DFT results

| compound | theory | remark | vibrational entropy at 300 K [k_B per atom] | E$_{ZPE}$ [meV atom⁻¹] |
|---|---|---|---|---|
| a-CoZrSiB (atomic ratio Co:Zr:Si:B = 58:8:18:16) | DFT-r2SCAN | a learned potential made the glass | 2.95 | 50.0 |
| non-crystalline Si–Al–B–O–N (22.7 at.% Si, 10 at.% Al, 4.5 at.% B, 54 at.% O and 8.8 at.% N) | r2SCAN+rVV10 | a learned potential made the glass | 1.61 | 105 |
| amorphous Zr69Si25Hf6 oxide | r2SCAN+rVV10 | a learned potential made the glass | 2.12 | 77.1 |
| amorphous Si70C17B13 at 2.314 g/cm³ | r2SCAN+rVV10 | a learned potential made the glass | 1.98 | 76.3 |
| a-FeNbP (atomic ratio Fe:Nb:P = 71:12:17) | DFT-r2SCAN | a learned potential made the glass | 3.50 | 38.6 |
| non-crystalline Hf–Mg–O–N (26.1 at.% Hf, 12.9 at.% Mg, 53.1 at.% O and 7.9 at.% N) | r2SCAN+rVV10 | a learned potential made the glass | 2.35 | 68.5 |
| a-ZrCu (atomic ratio Zr:Cu = 54:46) | DFT-r2SCAN | a learned potential made the glass | 4.50 | 26.6 |
| non-crystalline SiN:H (55 at.% Si, 8 at.% N and 37 at.% H, density 1.890 g/cm³) | r2SCAN+rVV10 | a learned potential made the glass | 1.78 | 126 |
| non-crystalline SiN:H (50 at.% Si, 39 at.% N and 11 at.% H, density 2.552 g/cm³) | r2SCAN+rVV10 | a learned potential made the glass | 1.40 | 112 |
| non-crystalline Si–Al–O–N (34.2 at.% Si, 7.5 at.% Al, 15.7 at.% O and 42.6 at.% N) | r2SCAN+rVV10 | a learned potential made the glass | 1.30 | 108 |
| amorphous Ga39Sn32In29 oxide | r2SCAN+rVV10 | a learned potential made the glass | 2.42 | 67.6 |
| non-crystalline Sn–Ga–Al–In–O (23.9 at.% Sn, 4.9 at.% Ga, 3.2 at.% Al, 3.2 at.% In and 64.8 at.% O) | r2SCAN+rVV10 | a learned potential made the glass | 2.30 | 70.4 |
| amorphous Ge29Sb12Se37S22 | r2SCAN+rVV10 | a learned potential made the glass | 4.61 | 30.3 |
| a-NiFeB (atomic ratio Ni:Fe:B = 46:38:16) | DFT-r2SCAN | a learned potential made the glass; some cells are partly ordered | 3.21 | 45.2 |
| non-crystalline In–Si–O (29 at.% In, 9.2 at.% Si and 61.8 at.% O) | r2SCAN+rVV10 | a learned potential made the glass | 2.44 | 71.8 |
| non-crystalline SiTeSe (atomic ratio Si:Te:Se = 5:32:63) | r2SCAN+rVV10 | a learned potential made the glass | 5.51 | 23.2 |